DFT results

crystal  space group  method  remark  result
cubic MgScIrSn  F-43m, No. 216  PBEsol  -  volume of the conventional unit cell (Z = 4) 278.4 Å³
hexagonal Re5Ni  P-62m, No. 189  r2SCAN  -  volume of the conventional unit cell 84.06 Å³; number of formula units Z 1
orthorhombic SrPtH4  Immm, No. 71  SevenNet-0 (machine-learned potential)  -  volume of the conventional unit cell (12 atoms) 160.3 Å³
tetragonal LiNdPb6  P4/mmm, No. 123  r2SCAN  -  volume of the conventional unit cell 229.2 Å³; number of atoms in the cell 8
tetragonal Cu2InGaS4  I-42m, No. 121  PBEsol  -  volume of the conventional unit cell (16 atoms) 314.4 Å³
tetragonal RbTl2NbSe4  I-42m, No. 121  r²SCANh  -  volume of the conventional unit cell (16 atoms) 526.4 Å³
Zn2TeS  Pmc21  LDA  -  volume of the conventional unit cell 179.7 Å³; number of formula units Z 2; volume per atom 22.46 Å³
tetragonal Sn3Ge2C  I-4m2, No. 119  HSE06  -  volume of the conventional unit cell 286.8 Å³; number of formula units Z 2; volume per atom 23.90 Å³
cubic Na2MnCoH6  Fm-3m, No. 225  r2SCAN  -  volume of the conventional unit cell 358.8 Å³; number of formula units Z 4
monoclinic Cs2CaZn2Se4  C2/m, No. 12  PET-OMAD-S+D3(BJ) (machine-learned potential)  -  volume of the conventional unit cell (18 atoms) 483.8 Å³; volume per atom 26.88 Å³
rhombohedral HgTlAs3O6  R3, No. 146  r²SCAN+rVV10  -  volume of the conventional unit cell (hexagonal axes) 625.3 Å³; number of atoms in the cell 33
cubic Li3Bi  Fm-3m  r2SCAN  -  volume of the conventional unit cell 303.7 Å³; number of atoms in the cell 16; volume per atom 18.98 Å³
Ti3V2Ge3  P63/mcm  PBEsol  -  volume of the conventional unit cell 235.4 Å³; number of formula units Z 2
chalcopyrite ZnGeP2  I-42d  r²SCAN+rVV10  -  volume of the conventional unit cell (Z = 4) 315.4 Å³
rhombohedral Sn4As3  R-3m, No. 166  PBEsol  -  volume of the conventional unit cell (hexagonal axes) 518.0 Å³; number of formula units Z 3
SrLaAgAl  F-43m  r²SCAN-L  -  volume of the conventional unit cell (16 atoms) 463.6 Å³
Ti3Te2  I4/mmm  r²SCAN+D4  -  volume of the conventional unit cell (10 atoms) 223.3 Å³; volume per atom 22.33 Å³
orthorhombic In5As2Sb3  Imm2, No. 44  r²SCAN+D4  -  volume of the conventional unit cell 641.1 Å³; number of formula units Z 2; volume per atom 32.05 Å³
Mn2GaGe2N5  C222  r2SCAN  -  volume of the conventional unit cell 464.8 Å³; number of atoms in the cell 40
trigonal TlPd2Se3  P-3m1, No. 164  PBEsol  -  volume of the conventional unit cell (Z = 2) 262.2 Å³; volume per atom 21.85 Å³
tetragonal Sn2SeTe  P4/mmm, No. 123  r2SCAN  -  volume of the conventional unit cell 119.7 Å³; number of formula units Z 1; volume per atom 29.92 Å³
V2MnIr2Ru  I4mm  r2SCAN  doubtful: it relaxed to a cell whose proportions differ from the given one's by over 8%  volume of the conventional unit cell 332.7 Å³; number of formula units Z 4
monoclinic Ba4Au2SbP  P2/m, No. 10  PBEsol  -  volume of the conventional unit cell 290.7 Å³; number of formula units Z 1; volume per atom 36.34 Å³
rhombohedral PaSc3Tc3  R3m, No. 160  r2SCAN  -  volume of the conventional unit cell (hexagonal axes) 403.2 Å³; number of atoms in the cell 21